Within DFT-PBEsol, CaBr2 (calcium dibromide) (Pnnm) (same cell size and shape as CaCl2) is found to have a nearest-neighbor distance averaged over all atoms of 2.773 Å and a mean distance d_avg of the 3 nearest atoms from the Br site of 2.778 Å.
GaCoRh2 (P4/mmm) was studied in DFT-r2SCAN, where its formation enthalpy equals -0.39 eV per atom.
Within DFT-r2SCAN, Re3WHf2 (Ama2) is found to have a theoretical density of 17.52 g cm⁻³, an energy relative to the most stable decomposition products of -10 meV/atom, a cohesive energy per atom of 7.61 eV per atom and an electronic DOS g(EF) of 0.79 per eV per atom.
Within DFT-PBEsol, Sn2SrSb2 (P-3m1) (same cell size and shape as SrZn2Sb2) is found to have a ρ × λ parallel to the c axis of 14.69 10⁻¹⁶ Ω m².
Within DFT-HSE06, cubic rubidium magnesium trifluoride is found to have a computed energy band gap of 9.74 eV.
W2MnO4 (I41/amd) was studied in r²SCAN+U, where its computed Eg (direct) equals 1.78 eV.
211 MAX phase vanadium aluminium carbide was studied in DFT-PBEsol, where its average volume per atom equals 11.7 A^3/atom.
Within DFT-r2SCAN, ordered Ta0.5Nb0.5Re (Fm-3m) is found to have an electron-phonon resistivity at 300 K of 4.6 μΩ·cm.
Within DFT-PBEsol, NaCl-type scandium monosulphide is found to have a density of states within about 0.2 eV of the Fermi energy of 0.504 states/eV per atom, a mean carrier speed at the Fermi energy of 7.556 10⁵ m/s, an intraband plasma frequency ωp (isotropic average) of 6.801 eV and a (ρλ)_avg over directions of 8.482 10⁻¹⁶ Ω m².
BiLuTeS2 (R3m) was studied in r²SCAN+rVV10, where its magnetic moment equals 0.00 μB per atom.
HfGa2S4 (P-3m1) was studied in DFT-HSE06, where its computed Eg (direct) equals 2.28 eV.
Within DFT-HSE06, NaZnSb (sodium zinc antimonide) (P4/nmm) is found to have a computed Eg (direct) of 0.07 eV.
alpha-quartz silicon(IV) oxide was studied in DFT-r2SCAN, where its stabilisation energy of the self-trapped hole relative to the delocalised hole equals 0.69 eV and its self-trapped hole (STH) level above Ev equals 2.04 eV.
PbBa (Cmcm) was studied in DFT-r2SCAN, where its magnetic moment equals 0.00 μB per atom.
LiBaIrH6 (F-43m) was studied in DFT-r2SCAN, where its theoretical density equals 4.98 g cm⁻³, its energy relative to the most stable decomposition products equals 132 meV/atom and its cohesive energy per atom equals 3.24 eV per atom.
Within DFT-PBEsol, YVO4 (yttrium vanadate) (I41/amd) is found to have an a-axis lattice constant of 7.108 Å, a c of 6.246 Å, a theoretical density of 4.290 g cm⁻³ and a nearest-neighbor distance averaged over all atoms of 1.806 Å. Experiment gives it a = 7.12, c = 6.29 Å (zircon) and a density of 4.22 g/cm³ (298 K).
LiLaTe2 (Fm-3m) was studied in DFT-PBE, where its theoretical density equals 5.74 g cm⁻³, its energy relative to the most stable decomposition products equals 187 meV/atom and its cohesive energy per atom equals 3.88 eV per atom.
Within DFT-r2SCAN, RuLi3O4 (I-43m) is found to have a maximal altermagnetic spin-splitting energy of 0.15 eV, a mean altermagnetic band splitting of 0.034 eV and an energy of the lowest non-altermagnetic order relative to the lowest altermagnetic order of 3.0 meV per magnetic atom.
ilmenite-type MnCoO3 (start: r²SCAN) was studied in spin-polarised G0W0 from r²SCAN (with PBEsol+U's spin-orbit coupling added), where its Eg (r²SCAN+G₀W₀+SOC) equals 0.99 eV, its CBM exchange splitting Δex (G₀W₀/r²SCAN + SOC) equals 0.32 eV and its E(lowest empty d) − E_CBM (G₀W₀/r²SCAN + SOC) equals 0.00 eV.
Ga2Al2SbAs3 (P-4m2) was studied in DFT-PBEsol (remark: doubtful), where its static relative permittivity equals 15.5.
Within r²SCAN+rVV10, CaLaN2H (R3m) is found to have a formation enthalpy of -1.18 eV per atom.
InPd2Mg2 (P4/mbm) was studied in PBEsol, Reuss's bound at 300 K, where its BR (300 K, PBEsol) equals 71 GPa.
Within DFT-r2SCAN, Mg2Ho3N4 (R-3m) is found to have a formation enthalpy of -1.50 eV per atom.
Within r²SCAN, from the optical spectrum, Ga4Pt3Ge2 (I4/mmm) is found to have a Drude plasma frequency of 6.40 eV.